Simulation summary

compound; space group; experimental value; functional; lattice vibrational entropy at 50 K [J/(mol K)]; lattice vibrational entropy at 100 K [J/(mol K)]; lattice vibrational entropy at 200 K [J/(mol K)]; lattice vibrational entropy at 298 K [J/(mol K)]; lattice vibrational entropy at 600 K [J/(mol K)]; lattice vibrational entropy at 1000 K [J/(mol K)]
ethanol (C2H6O); Pc, No. 7; -; r²SCAN+rVV10; 12.6; 35.1; 69.3; 95.4; 162.9; 235.8
tetragonal VO2; I4/m, No. 87; VO2 (alpha, monoclinic, P21/c): standard entropy = 51.5 J/(mol K) (298 K); r²SCAN+U; 1.5; 8.1; 27.0; 45.9; 89.4; 125.4
orthorhombic perovskite NdCoO3; -; -; r²SCAN+U; 5.0; 21.0; 59.0; 93.0; 168.0; 229.0
rhombohedral Mg3CoCl8; R-3m, No. 166; -; r²SCAN+U+rVV10; 29; 103; 250; 354; 553; 704
rhombohedral MgZn2WO6; R3, No. 146; -; r2SCAN; 16; 53; 133; 201; 351; 472
hexagonal Ba3Fe2RhO9; P63mc, No. 186; -; r²SCAN+U; 27; 99; 242; 356; 590; 776
Al10Ge2O19; Cmc21; -; r2SCAN; 12; 68; 236; 406; 825; 1187
rhombohedral Rb2Hf3OF12; R-3m, No. 166; -; r2SCAN; 45; 137; 313; 454; 738; 961
rhombohedral Sr3PbNiO6; R-3c, No. 167; -; r²SCAN+U; 18; 70; 180; 267; 443; 580
cubic Li4Be3(AsO4)3Cl; P-43n, No. 218; -; r2SCAN; 18; 74; 214; 345; 660; 929
triclinic C8H10FeO4; P-1, No. 2; -; r²SCAN+rVV10; 23; 64; 145; 214; 407; 610
hexagonal La(SH)3; P63/m, No. 176; -; r2SCAN; 16.1; 51.1; 115.5; 163.8; 260.4; 337.4
LiBaSb; P63/mmc; -; r²SCAN+rVV10; 20.7; 50.1; 90.9; 118.2; 168.6; 206.4
cubic TlCoF3; Pm-3m, No. 221; -; r²SCAN+U; 22.0; 58.5; 120.5; 164.0; 247.0; 309.5
CaMn2O4-type Mn3O4; -; Mn3O4 (hausmannite, I41/amd): standard entropy = 155.6 J/(mol K) (298 K); r²SCAN+U; 6.3; 28.7; 84.7; 134.4; 241.5; 326.9
orthorhombic Rb3CoO2; Pnma, No. 62; -; r2SCAN; 45.6; 105.0; 186.0; 238.8; 337.8; 412.8